Q: What does DFT (PBE) give for Cs$_2$ZrTe$_3$ (C2/m, no. 12) (spin polarisation off)?
A: The calculated min. direct gap is 1.00 eV.

Q: What does HSE06 hybrid DFT give for LiAu$_2$I$_3$ (C2/m, no. 12)?
A: The calculated min. direct gap is 3.16 eV.

Task: estimate the r2SCAN+rVV10 result for HfGeTe3 (C2/m).
Answer: calculated min. direct gap 1.18 eV

Task: estimate the r2SCAN+rVV10 result for BOF (Pnma).
Answer: calculated min. direct gap 7.81 eV

Q: What does HSE06 hybrid DFT give for RbMgAs (P4/nmm)?
A: The calculated min. direct gap is 1.85 eV.

Q: What does r2SCAN meta-GGA give for beta-Mg$_2$P$_2$O$_7$?
A: The calculated min. direct gap is 6.58 eV.

Task: estimate the DFT (PBE) result for Ag2CuF4 (P21/c).
Answer: calculated min. direct gap 1.06 eV

Task: estimate the r2SCAN+U result for FeZrCl$_6$ (C2/c, no. 15).
Answer: calculated min. direct gap 2.74 eV

Q: What does HSE06 hybrid DFT give for Na2ZrSi2O7 (P-1)?
A: The calculated min. direct gap is 6.60 eV, the ρ is 3.32 g/cm³ and the energy above the convex hull of competing phases is 19 meV per atom.
In the lab, Na2ZrSi2O7 (parakeldyshite, P-1) shows a density of 3.39 g/cm³ (measured specific gravity).

Q: What does HSE06 hybrid DFT give for defect chalcopyrite ZnIn$_2$Se$_4$?
A: The calculated min. direct gap is 1.94 eV.
When it is measured, the smallest direct gap is 1.82 eV (thiogallate, 300 K, optical).

Task: estimate the HSE06 hybrid DFT result for LaZnNS (Cmc2$_1$, no. 36).
Answer: calculated min. direct gap 2.93 eV and ρ 5.91 g/cm³

Task: estimate the HSE06 hybrid DFT result for CrAsO$_4$ (Cmmm, no. 65).
Answer: calculated min. direct gap 3.28 eV

Task: estimate the HSE06 hybrid DFT result for Cs2AgSbI6 (Fm-3m).
Answer: calculated min. direct gap 2.02 eV

Task: estimate the HSE06 hybrid DFT result for Li4CoO4 (Cmcm).
Answer: calculated min. direct gap 3.21 eV and ρ 2.89 g/cm³

Task: estimate the r2SCAN meta-GGA result for double perovskite K$_2$LiInF$_6$.
Answer: calculated min. direct gap 6.54 eV

Task: estimate the r2SCAN+U result for FeB$_2$O$_4$ (I-42d, no. 122).
Answer: calculated min. direct gap 3.41 eV